{"compound": "C12H12BrPS", "space_group": "P-1", "method": "r2SCAN+rVV10", "volume of the conventional unit cell (54 atoms) [Å³]": 599.9, "volume per atom [Å³]": 11.11}